Simulation summary

With DFT-r2SCAN, we obtain for C15 HoAl2 a unscreened plasma energy of free electrons of 3.82 eV, a lowest plasmon of 14.88 eV, a sunlight absorbed by an opaque piece of 40 %, a daylight through a 10 nm film of 13 % and a mean interband ε2 from 800 to 2500 nm of 32.
Calculations on TiRuSi [No. 107] with PET-OMat-S (machine-learned potential) yield an energy of formation of -0.62 eV/atom.
With DFT-HSE06, we obtain for C34H28O16 [P-1] a theoretical band gap of 1.63 eV.
Calculations on SrZn2Ga [Amm2] with DFT-r2SCAN yield a volume of 21.8 Å³/atom.
Calculations on Th3P4-type La3Se4 with r2SCAN+rVV10 yield a states at the Fermi level of 0.94 per eV per atom.
Calculations on amorphous Zn0.55In0.45O1.225 with r2SCAN with HSE06's shift (remark: a learned potential made the glass) yield a refractive index at 633 nm of 2.150.
With DFT-r2SCAN, we obtain for Sr3Cu2 [No. 148] an elastic constant (C11) of 33.1 GPa, an elastic constant (C12) of 13.7 GPa, an elastic constant (C13) of 15.4 GPa, an elastic constant (C33) of 42.9 GPa, an elastic constant (C44) of 13.2 GPa and an elastic constant (C14) of -2.0 GPa.
With DFT-r2SCAN, we obtain for CaPdSb [P63/mmc] (on the lattice of SrPdSb) a density of states within about 0.2 eV of the Fermi level of 0.782 states/eV per atom.
Calculations on Cu3VSe2S2 [No. 35] with DFT-r2SCAN yield an energy of formation of -0.65 eV/atom.
Calculations on KBa2USe5 [No. 71] with r2SCAN+rVV10 yield a quadrupole coupling size (Ba) of 34.7 MHz and a highest NQR line (Ba) of 17.6 MHz.
Calculations on Ti4AuC2P [P-6m2] with DFT-r2SCAN yield a states at the Fermi level of 0.65 per eV per atom.
With r2SCAN+D4, we obtain for C18H14N2S4 [P21/c] (-1% biaxial strain in the (100) plane) (remark: doubtful) a hole mass (harmonic mean over directions) of 4.069 m_e.
With DFT-r2SCAN, we obtain for ScPdGa2 [Cmcm] an elastic constant (C44) of 68.3 GPa, an elastic constant (C55) of 83.1 GPa and an elastic constant (C66) of 39.3 GPa.
With LAK, we obtain for Cr3WSi8 [No. 21] (remark: doubtful: it includes the strain energy of another functional's geometry) an energy of formation of -0.01 eV/atom.
Calculations on MgCdTe2 [No. 160] with r2SCAN+rVV10 and r2SCAN yield a strongest infrared line of 244 cm-1, a strongest infrared line's intensity of 343 km/mol, a total infrared intensity of 764 km/mol and a highest polar longitudinal frequency of 279 cm-1.
Calculations on Ta3N4 [No. 119] with DFT-r2SCAN yield a volume of 10.4 Å³/atom.
Calculations on CuSbAs2 [No. 122] with r2SCAN+rVV10 (remark: may be too low, without LO-TO splitting) yield a highest phonon frequency of 239 cm-1.
Calculations on Ni4InSb [No. 63] with DFT-r2SCAN yield an absorption of a small sphere in water (400 to 700 nm) of 19 μm²/μm³ and an absorption of a small sphere in water (700 to 1350 nm) of 3.9 μm²/μm³.
Calculations on CsCmO2 [No. 194] with DFT-r2SCAN yield an electron density of states mass of 1.1 m_e, an effective density of conduction states at 300 K of 2.9e+19 per cm³, a distance to the next conduction band of its spin of 0.00 eV, a hole mass of 7.2 m_e, a hole density of states mass of 12 m_e and an effective density of valence states at 300 K of 9.9e+20 per cm³.
Calculations on Rb4InNp3S8 [No. 166] with DFT-HSE06 yield a theoretical band gap of 0.28 eV.
Calculations on lutetium oxide iodide (LuOI) [No. 129] with r2SCAN+rVV10 yield a mean Bader charge (Lu) of 2.13 e, a mean Bader charge (O) of -1.42 e and a mean Bader charge (I) of -0.71 e.
Calculations on Sc2IrO6 [No. 162] with DFT-HSE06 yield a theoretical least direct gap of 1.23 eV.
Calculations on Rb2ThTeO6 [No. 225] with DFT-r2SCAN yield a mean Bader basin volume (Rb) of 21.3 Å³, a mean Bader basin volume (Th) of 17.7 Å³, a mean Bader basin volume (Te) of 8.6 Å³ and a mean Bader basin volume (O) of 14.2 Å³.
With r2SCAN+rVV10, we obtain for HfTi3N4 [No. 65] (remark: 100% if the elements aren't told apart) a share of the equilibrium shape on its main form of face of 67 %.
With DFT-r2SCAN, we obtain for CaMg3O4 [Cmmm] an electron mass (along c) of 0.37 m_e, an electron mass (along a) of 0.37 m_e and an electron mass (along b) of 0.37 m_e.
With r2SCAN+rVV10, we obtain for a Va_Se (q = 0) center in BaYAgSe3 [No. 63] (Se-rich limit) a defect formation energy of 2.82 eV.
Calculations on Ni2ZnGa [P4/mmm] with DFT-r2SCAN yield a net moment of 0.00 μB/atom.
Calculations on a (100)-oriented G-phase Sc6Co16Si7 surface with the study of adsorption in BEEF-vdW (on RPBE's structures) yield a spread of the adsorption energy of O over BEEF-vdW's ensemble of 0.55 eV, a spread of the adsorption energy of N over BEEF-vdW's ensemble of 0.46 eV and a spread of the adsorption energy of N less that of O over BEEF-vdW's ensemble of 0.27 eV.
Calculations on LiLa3SiS7 [P63] with DFT-r2SCAN yield a field gradient Vzz (Li) of 0.005 ×10²¹ V/m², a field gradient's asymmetry (Li) of 0.00, a quadrupole coupling size (Li) of 0.0050 MHz, a highest NQR line (Li) of 0.0025 MHz, a field gradient Vzz (La) of -8.78 ×10²¹ V/m² and a field gradient's asymmetry (La) of 0.97.
Calculations on BaRh2GaSn [No. 107] with DFT-r2SCAN yield a reflectance (450 nm) of 48 %, a reflectance (550 nm) of 50 %, a reflectance (633 nm) of 48 % and a reflectance (650 nm) of 49 %.
With MACE-MPA-0 (machine-learned potential), we obtain for Nb4ZnC2P [P-6m2] a shear modulus (Hill average) of 95.82 GPa, a Young's modulus (Hill average) of 243.7 GPa, an elastic constant C11 of 309.0 GPa, an elastic constant C12 of 120.4 GPa, an elastic constant C13 of 129.0 GPa and an elastic constant C33 of 237.4 GPa.
With DFT-r2SCAN, we obtain for SrAg3Ge [No. 107] an interband ε2 (0.5 eV) of 21, an interband ε2 (0.75 eV) of 27, an interband ε2 (1 eV) of 22, an interband ε2 (1.25 eV) of 18, an interband ε2 (1.5 eV) of 16 and an interband ε2 (2 eV) of 21.